Simulation summary

When LaLu₃Ag₄O₄ (space group I4mm) is calculated with rev-vdW-DF2 (remark: doubtful: it includes the strain energy of another functional's geometry), the alloy formation enthalpy from the P4/nmm parent compounds LaAgO and LuAgO is 9.773 meV per atom.